DFT results

formula & symmetry & method & result \\
\hline
CuCo & Pmmn & RPBE & volume of the unit cell (4 atoms) 47.16 Å³; volume per atom 11.79 Å³ \\
CrZn3O6 & R3 & LDA+U & volume of the unit cell (hexagonal axes, Z = 3) 290.4 Å³ \\
Mg2CuK3Cl9 & C2/m & r²SCAN & volume of the unit cell (30 atoms) 720.0 Å³; volume per atom 24.00 Å³ \\
Bi2Te3 & R-3m & GFN1-xTB (tight binding) & volume of the unit cell (hexagonal axes) 453.4 Å³; number of atoms in the cell 15 \\
Al2Ni3AuTi2 & P-4m2 & MACE-MPA-0 (machine-learned potential) & volume of the unit cell 109.6 Å³; number of formula units Z 1; volume per atom 13.70 Å³ \\
CeOSe & F-43m & PBE+D3(BJ) & volume of the unit cell (Z = 4) 246.3 Å³ \\
SnAuTe & P3m1 & r2SCAN+rVV10 & volume of the unit cell (3 atoms) 75.63 Å³ \\
PbGePAs & R3m & MACE-MPA-0+D3(BJ) (machine-learned potential) & volume of the unit cell (hexagonal axes, Z = 3) 346.2 Å³ \\